Simulation summary

compound & space group & theory & result \\
\hline
lithium nickel titanium oxide Li$_4$Ni$_3$Ti$_5$O$_{16}$ & P2$_1$, No. 4 & r2SCAN+U & formation energy per atom -2.55 eV/atom \\
Ca$_2$Ni$_2$Zn$_3$ intermetallic & C2/m, No. 12 & r2SCAN & small-sphere absorption in water over the 400–700 nm range 23 μm²/μm³; small-sphere absorption in water over the 700–1350 nm range 6.3 μm²/μm³ \\